DFT results

PBEsol+DMFT predicts that orthorhombic TaTiN2 (space group Cmc2_1) has a largest lasting moment of a d shell in the paramagnet of 0.134 μB, a largest instantaneous moment of a d shell of 1.434 μB and a mass enhancement of the quasiparticles of 1.105.
HSE06 gives monoclinic Sr2CuCl6 (space group P2_1/c) a computed least direct gap of 2.89 eV.
r2SCAN+rVV10 predicts that monoclinic CdBi4 (space group P2_1/c) (remark: with spin-orbit coupling) has an energy above competing phases of 94 meV/atom.
r2SCAN gives Sr2Ni9Ga (space group Cmmm) a mean Bader charge (Sr) of 1.29 e, a mean Bader charge (Ni) of -0.29 e and a mean Bader charge (Ga) of 0.05 e.